Simulation summary

Task: estimate the r2SCAN result for Al<sub>2</sub>AsBi (No. 122).
Answer: cell volume V 433.7 Å³ and number of atoms in the cell 16

Q: What does PBEsol give for MgAgAs-type NiLuSb?
A: The cell volume V (12 atoms) is 236.5 Å³ and the volume per atom is 19.71 Å³.

Task: estimate the SevenNet-l3i5 (machine-learned potential) result for TaCeSbO (No. 129).
Answer: cell volume V 161.0 Å³ and number of atoms in the cell 8

Task: estimate the MS2 result for GaPd<sub>2</sub>Y (No. 225).
Answer: cell volume V (Z = 4) 280.9 Å³ and volume per atom 17.56 Å³

Q: What does r2SCAN give for ZnMg<sub>3</sub>S<sub>2</sub>Te<sub>2</sub> (No. 160)?
A: The cell volume V (hexagonal axes) is 642.7 Å³ and the number of formula units Z is 3.

Task: estimate the r2SCAN+rVV10 result for Mo<sub>7</sub>Se<sub>20</sub> (No. 143).
Answer: cell volume V (Z = 1) 687.7 Å³

Task: estimate the r2SCAN result for lithium nickelate (No. 15).
Answer: cell volume V 268.2 Å³ and number of formula units Z 8

Task: estimate the r2SCAN result for Hg<sub>4</sub>S<sub>3</sub>Te (No. 160).
Answer: cell volume V (hexagonal axes) 678.2 Å³ and number of formula units Z 3